Calculated properties

When tetragonal lanthanum titanium manganese germanide (LaTiMnGe2) in I-4m2 is calculated with r²SCAN, the closest Mn–Ge contact distance is 2.60 angstrom, the closest Ti–Ge contact distance is 2.60 angstrom and the closest La–Ge contact distance is 3.25 angstrom.
When orthorhombic Na3Br2Cl in Cmcm is calculated with HSE, the theoretical smallest direct gap is 5.602 eV.
We ran r²SCAN on Ti6BeSb2 in P-62m and found that its colour parameter L* is 75, its color coordinate a* is 2, its b* value is -1 and its C* value in CIELAB color space is 2.
When tetragonal HfIr5Al4 intermetallic in P4/mmm is calculated with HSE, the mean density of states in a window of roughly ±0.2 eV centred on EF is 0.138 states/eV per atom.
We ran the Bethe-Salpeter equation (on r²SCAN's bands) on triclinic rhodium tantalum oxide (RhTa13O34) in P1 and found that its BSE-calculated electron–hole binding energy of the lowest-lying spin-singlet exciton is 1.387 eV, its singlet–triplet energy gap ΔEST is 430.9 meV and its E(first non-dark singlet) − E(S1) is 921 meV.
We ran r²SCAN on monoclinic copper indium molybdenum oxide (CuInMo2O8) in C2/c (at 300 K) and found that its Λ_median of heat-carrying phonons is 15 nm, its thermal-conductivity-weighted median phonon group velocity is 2.6 km s⁻¹ and its κ-weighted median phonon relaxation time is 5.7 ps.
We ran r²SCAN+U shifted to the HSE06 gap on orthorhombic zinc manganese oxide (Zn3Mn2O7) in Cmc21 and found that its theoretical optical absorption onset relative to Eg is 0.45 eV, its direct absorption onset at α = 10 μm⁻¹ is 2.74 eV, its direct absorption coefficient at 589 nm is 0.11 per μm and its η_max of an ideal 0.5 μm thick solar cell (direct transitions only) is 12.5 %.
When the (11-20) surface of NbMoN in P3m1 (7.7 Å film) is calculated with HSE, the mean density of states in a window of roughly ±0.2 eV centred on EF is 0.375 states/eV per atom.
We ran r²SCAN on orthorhombic niobium tungsten molybdenum boride (NbW2MoB4) in Amm2 and found that its E_f is -0.5 eV per atom.
When beta-sodium gallate is calculated with r²SCAN shifted to the HSE06 gap, the refractive index extrapolated to infinite wavelength is 1.66, the high-frequency relative permittivity is 2.76, the optical constant n at 589 nm is 1.69, the optical anisotropy Δn in the long-wavelength limit is 0.007, the optical anisotropy Δn (589 nm) is 0.008 and the V-number is 37.
We ran r²SCAN+rVV10 on hexagonal Sc5Ge3(0001) on hexagonal AlN(10-10) and found that its minimum interfacial distance is 2.06 angstrom and its interfacial dipole shift is -0.69 eV.
When tetragonal Cs2TiBr2F4 in I4/mmm is calculated with r²SCAN+rVV10 shifted to the HSE06 gap, the real part of the refractive index at 589 nm with the electric field perpendicular to c is 1.69 and the real part of the refractive index for E ∥ c at 589 nm is 1.91.
When monoclinic SrRh2(SeO3)4 in P2/m (at 300 K) is calculated with r²SCAN, the a-axis κph within one 100 nm crystallite is 2.8 W/m·K, the b-axis lattice thermal conductivity of a single 100 nm grain is 5.0 W/m·K and the lattice thermal conductivity κL of an individual 100 nm crystallite along the c axis is 2.9 W/m·K.
We ran r²SCAN on Sb-121 Mossbauer data on trigonal magnesium zinc antimonide (MgZn2Sb2) in P-3m1 and found that its Sb Mössbauer isomer shift with respect to InSb is 0.95 mm/s, its quadrupolar coupling constant at the Sb nucleus is -1.71 mm/s, its EFG tensor eigenvalue Vzz for Sb is 3.89 ×10²¹ V/m² and its quadrupole asymmetry parameter for antimony is 0.00.
When P63mc ZnS(10-10) [4H polytype] on Pmn21 Cu2MgSiS4(010) is calculated with r²SCAN+rVV10, the work of separation per unit area is 0.56 J/m^2, the minimum interfacial distance is 2.29 angstrom and the interfacial dipole shift is 0.32 eV.
We ran r²SCAN+D3 on NaClO3 in P213 and found that its E_f is -0.8 eV per atom. Measurements on it find a formation enthalpy of -358.2 kJ/mol, or -0.7425 eV/atom (298 K).
When rhombohedral FeIn(BO3)2 in R-3 (at 600 K) is calculated with r²SCAN+U, the percentage ratio of third-order to harmonic forces under classical thermal sampling is 18, the percentage contribution of four-phonon processes to the scattering of heat-carrying phonons is 7 and the coherences' conductivity κC as a percentage of total lattice thermal conductivity is 7.
When Pt2NiAl in Fm-3m is calculated with r²SCAN, the reflectance at 450 nm is 49 %, the reflectance at 550 nm is 42 %, the reflectance at 633 nm is 42 % and the reflectance at 650 nm is 43 %.
When orthorhombic sodium aluminum chromium fluoride (NaAlCrF6) in Imma is calculated with r²SCAN+U, the E_hull is 89 meV atom⁻¹ and the density is 3.15 g/cm³.
We ran r²SCAN shifted to the HSE06 gap on tetragonal YSbO4 in I41/a and found that its refractive index extrapolated to infinite wavelength is 1.95, its high-frequency relative permittivity is 3.82, its optical constant n at 589 nm is 1.99, its optical anisotropy Δn in the long-wavelength limit is 0.040, its optical anisotropy Δn (589 nm) is 0.042 and its V-number is 36.
We ran r²SCAN on the (11-21) face of hexagonal magnesium cobalt germanide (MgCo6Ge6) in P6/mmm (no spin) and found that its E_surf is 1.6 J/m^2.
When Pd4CuZn5 in P4/mmm is calculated with r²SCAN, the reflectance at 450 nm is 49 %, the reflectance at 550 nm is 61 %, the reflectance at 633 nm is 70 % and the reflectance at 650 nm is 72 %.
When Pt2GaSn in P21/m is calculated with r²SCAN, the B0 is 142 GPa.
We ran r²SCAN+rVV10 on amorphous Ti82Al18 oxide (remark: a learned potential made the glass; this method failed its lab check; its conductivities tend to be low) and found that its AF thermal conductivity at 600 K is 1.48 W/m·K.
When cubic cesium silver chromium bromide (Cs2AgCrBr6) in Fm-3m is calculated with r²SCAN+U+rVV10, the average Bader volume of Cs is 36.3 Å3, the average Bader volume of Ag is 18.9 Å3, the average Bader volume of Cr is 10.4 Å3 and the average Bader volume of Br is 33.8 Å3.
We ran r²SCAN on tetragonal La2Pt4AgZn3 intermetallic in P-4m2 and found that its density of states at the Fermi energy including spin-orbit interaction is 0.44 per eV per atom.
We ran r²SCAN on rhombohedral Th2Ni7 intermetallic in R-3m (remark: metallic, and in good metals electrons carry most of the heat) and found that its B/G ratio is 2.71, its P-wave velocity VP is 4.59 km s⁻¹, its transverse sound velocity is 2.28 km s⁻¹, its average sound velocity is 2.56 km s⁻¹, its characteristic Debye temperature Θ is 313 K and its κph,min is 0.86 W/m·K.
When Zr_Hf in ferroelectric orthorhombic hafnia is calculated with r²SCAN with HSE06 band edges (remark: further charges may be stable), the ZPL (h⁺ capture at q = -4) is 5.42 eV, the relaxation energy for hole capture in charge state -4 is 0.82 eV, the average vibrational quantum for hole capture by a center of charge -4 is 49 meV, the lower bound on the HR factor for hole capture at charge -4 is 16.6, the classical hole capture barrier (q = -4) is 6.46 eV and the luminescence band maximum for radiative capture of a hole by the defect with charge -4 is 4.60 eV.
When monoclinic zirconium tin selenide (ZrSnSe4) in P2/m is calculated with r²SCAN+rVV10, the V/N is 26 Å³ per atom.
When YSb3S6 in P21/m is calculated with r²SCAN+rVV10, the E_hull is 4 meV atom⁻¹, the atomisation energy per atom is 3.96 eV per atom, the density is 4.40 g/cm³ and the energy of formation including the spin-orbit interaction is -0.835 eV per atom.
When SnPt2S4Se2 in P3m1 is calculated with HSE06+D3(BJ), the E_f is -0.5 eV per atom.
We ran r²SCAN on a self-localized electron in cubic barium yttrium tantalate in Fm-3m (remark: The perfect crystal gains by a distortion that a defect or a carrier set off in another calculation, so it is probably unstable at 0 K, and these numbers are for the undistorted form; no self-trapped carrier was found) and found that its E_trap is 0.00 eV.